Simulation summary

RbKPdP2 [Cmcm], element: Rb; r2SCAN, harmonic; r2SCAN first phonon gap ω<sub>top</sub>/ω<sub>bottom</sub> (no gap = 1) 1.22; zero-point vibrational energy (ZPVE) from the r2SCAN meta-GGA 29.1 meV per atom; r2SCAN vibrational entropy at 298 K 195.5 J/(mol K); Rb phonon band center from r2SCAN 62 1/cm; mean force constant of Rb (r2SCAN) 21 N/m; square root of the one-axis MSD of rubidium atoms at 0 K calculated with the r²SCAN functional 0.0597 angstrom
pyrite iron(II) disulfide (FeS2) [Pa-3], at 20 gigapascals; PET-OMAD-S (machine-learned potential); lowest q = 0 optical phonon frequency ν<sub>opt</sub> (minus sign if imaginary) 220.0 1/cm; average linear thermal expansion coefficient at room temperature 5.644 10⁻⁶/K; Grüneisen parameter at room temperature 1.580; isobaric heat capacity at room temperature 57.60 J/(mol K); standard entropy at 298.15 K 44.01 J/(mol K); vs experimental value: FeS2 (Pa-3) at ambient pressure: Grüneisen parameter 1.47 (derived from expansion, compressibility and heat capacity), heat capacity 62.17 J/(mol K) (298 K); FeS2 (pyrite, Pa-3) at ambient pressure: linear thermal expansion coefficient 9.25 10⁻⁶/K, standard entropy 52.93 J/(mol K) (298.15 K)
KAgSe (potassium silver selenide) [P6<sub>3</sub>/mmc], element: K; PBEsol, harmonic; top-to-bottom frequency ratio of the lowest-lying gap in the PBEsol phonon spectrum (1 when there is no gap) 1.04; phonon zero-point energy (ZPE) with the PBEsol functional 19.6 meV per atom; vibrational entropy at 298 K (PBEsol) 135.3 J/(mol K); PBEsol potassium phonon band center 107 1/cm; PBEsol average force constant of potassium 27 N/m; K RMS thermal displacement per Cartesian direction at 0 K from PBEsol 0.0659 angstrom
ZrTe [P-6m2]; DFT (PBEsol); lowest q = 0 optical phonon frequency ν<sub>opt</sub> (minus sign if imaginary) 207.6 1/cm; average linear thermal expansion coefficient at room temperature 8.284 10⁻⁶/K; Grüneisen parameter at room temperature 1.497; isobaric heat capacity at room temperature 48.20 J/(mol K); standard entropy at 298.15 K 68.26 J/(mol K)
LaCoGe<sub>3</sub> (lanthanum cobalt germanide) [I4mm], element: La; PBEsol, harmonic, at constant volume; vibrational heat capacity at 298 K from PBEsol harmonic phonon calculations 117.5 J/(mol K)
La3Th5P8 [R-3m]; PBEsol, quasi-harmonic to first order, at constant pressure, with the electrons' part, if any; isobaric heat capacity C<sub>p</sub> at room temperature (PBEsol) 381 J/(mol K)
WOs<sub>2</sub>Zn intermetallic [Fm-3m], element: Zn; PBEsol, harmonic; top-to-bottom frequency ratio of the lowest-lying gap in the PBEsol phonon spectrum (1 when there is no gap) 1.09; phonon zero-point energy (ZPE) with the PBEsol functional 28.6 meV per atom; vibrational entropy at 298 K (PBEsol) 138.4 J/(mol K); PBEsol zinc phonon band center 192 1/cm; PBEsol average force constant of zinc 152 N/m; Zn RMS thermal displacement per Cartesian direction at 0 K from PBEsol 0.0387 angstrom
Li<sub>2</sub>SnF<sub>4</sub> (lithium tin fluoride) [C2/m], temperature: 300; PET-MAD, anharmonic (SCPH), at 300 K (on a structure that the potential relaxed and DFT didn't); equilibrium volume at room temperature (SCPH, MLIP) 12.80 Å3/atom; SCPH vibrational entropy S<sub>vib</sub> at room temperature (MLIP) 171.5 J/(mol K)